Calculated properties

[GGA-PBEsol] tetragonal Ti5Te4 [I4/m, #87]: magnetic moment = 0.00 μB per formula unit
[GGA-PBEsol] orthorhombic Fe3Ni2Pt4 [Imm2, #44] (remark: another spin order may be lower): magnetic moment = 11.37 μB per formula unit
[r2SCAN+U+rVV10] triclinic Mn13(As6O12)2(OH)14 [P-1, #2] (remark: the magnetic order is undecided): magnetic moment = 5.00 μB per formula unit
[HSE06] tetragonal Li2MnO2 [I-42d, #122]: magnetic moment = 0.00 μB per formula unit
[r2SCAN+rVV10] Ba2(PO4)I [Pbcm]: magnetic moment = 0.00 μB per formula unit
[WC] MoMn2Pt [P4/mmm] (remark: another spin order may be lower): magnetic moment = 1.84 μB per formula unit
[PBE0] rhombohedral indium fluoride [R-3c, #167]: magnetic moment = 0.00 μB per formula unit
[r2SCAN+rVV10] rhombohedral tin(II) telluride [R-3m, #166]: magnetic moment = 0.00 μB per formula unit
[r²SCAN] PtZr8Ge7O32 [C2]: magnetic moment = 0.00 μB per formula unit
[r²SCAN] hexagonal Hf4SnN3 [P63/mmc, #194]: magnetic moment = 0.00 μB per formula unit
[HSE06+D3] CsC2NS2O4F6 [C2/c]: magnetic moment = 0.00 μB per formula unit
[r²SCAN] cubic calcium pyrotantalate [Fd-3m, #227]: magnetic moment = 0.00 μB per formula unit
[r²SCAN] orthorhombic Sc2TiAl3 [Imma, #74]: magnetic moment = 0.00 μB per formula unit
[r²SCAN] hexagonal KNb2S4 [P-6m2, #187]: magnetic moment = 0.02 μB per formula unit
[PBE+U] Li6V7O14 [P-1] (remark: another spin order may be lower): magnetic moment = 1.00 μB per formula unit
[r²SCAN] MnFe4B2P [I4/mcm]: magnetic moment = 11.17 μB per formula unit
[r2SCAN+rVV10] orthorhombic NiTaTe2 [Pmna, #53]: magnetic moment = 0.00 μB per formula unit
[GGA-PBEsol] rhombohedral Rh36IrSn23 [R3, #146] (remark: the magnetic order is undecided): magnetic moment = 0.71 μB per formula unit
[r2SCAN+U] tetragonal Rb2CuMnF6 [I4/mmm, #139]: magnetic moment = 6.0 μB per formula unit
[HSE06] orthorhombic MgBe2H6 [C222, #21]: magnetic moment = 0.00 μB per formula unit
[r²SCAN] monoclinic Cu2TaAl [C2/m, #12]: magnetic moment = 0.00 μB per formula unit
[HSE06] monoclinic Mo2VSe6 [Cm, #8] (remark: another spin order may be lower): magnetic moment = 1.00 μB per formula unit
[r²SCAN] cubic In3GaO6 [Ia-3, #206]: magnetic moment = 0.00 μB per formula unit
[r2SCAN+rVV10] orthorhombic La3Bi7 [Cmmm, #65]: magnetic moment = 0.00 μB per formula unit